Computed values

PBE0 run on Tl3AsSe3 [R3m] finished: formation energy = -0.36 eV per atom
PET-MAD-S 1.6 (machine-learned potential) run on CsAlSbH [R3m] finished: lowest optical phonon at the zone centre (negative if imaginary) = 64.81 cm⁻¹
DFT-r2SCAN run on IrGe2 [Cmce] finished: volume = 16.4 Å³ per atom
DFT-r2SCAN run on K2PdF6 [P-3m1] finished: electronic permittivity = 2.45, ionic permittivity = 3.68, refractive index = 1.57, birefringence = 0.050, reflectance below the gap = 0.049, electronic polarisability = 10.1 Å³ per formula unit
DFT-PBEsol run on Sr2OPo [P4/nmm] finished: volume = 27.4 Å³ per atom
HSE06 + SOC run on MnP4 [Cc] finished: undoped Seebeck coefficient with scattering by density of states (900 K) = 553 μV/K
r2SCAN + SOC run on YCuSnSeS2 [Cmcm] (remark: The undoped crystal's own electrons and holes change the coefficient by 10 μV/K or more up to 10¹⁸ per cm³ at 900 K, and the second set's often at heavier doping and lower temperature too. Those values hang on the gap, and on giving electrons and holes the same relaxation time. r2SCAN usually makes a gap too narrow) finished: undoped Seebeck coefficient (a, 600 K) = -409 μV/K, undoped Seebeck coefficient (a, 900 K) = -260 μV/K, undoped Seebeck coefficient (b, 600 K) = -423 μV/K, undoped Seebeck coefficient (b, 900 K) = -368 μV/K, undoped Seebeck coefficient (c, 600 K) = -552 μV/K, undoped Seebeck coefficient (c, 900 K) = -314 μV/K
r2SCAN+rVV10 run on Mo2O3 [R-3c] finished: free path beyond which half of the heat is carried at 300 K by the Boltzmann equation in r2SCAN = 80.8 nm, share of the heat-carrying phonons' scattering that is by four-phonon collisions at 300 K by the Boltzmann equation in r2SCAN = 0.9 %
r2SCAN+SOC run on CdY2ScC [P4/mmm] finished: volume = 22.2 Å³ per atom
DFT-r2SCAN run on Zr4MnNiP2 [Pm] (remark: metallic, and in good metals electrons carry most of the heat) finished: bulk over shear modulus = 1.71, longitudinal sound speed = 6.23 km/s, transverse sound speed = 3.57 km/s, mean sound speed = 3.97 km/s, Debye temperature = 458 K, minimum lattice thermal conductivity = 1.1 W/(m K)
r2SCAN+rVV10 shifted to the HSE06 gap run on Y2HgI6 [P-31m] finished: refractive index at long wavelengths = 2.04, electronic permittivity = 4.16, refractive index at 589 nm = 2.16, birefringence at long wavelengths = 0.004, birefringence at 589 nm = 0.017, onset of direct absorption at 1 per μm = 2.95 eV
rVV10 run on ordered TiIn0.5Ga0.5 [P4/mmm], at the lattice parameters of Ti2InAl finished: density of states within about 0.2 eV of the Fermi level = 0.769 states/eV per atom, mean Fermi velocity = 3.231 10⁵ m/s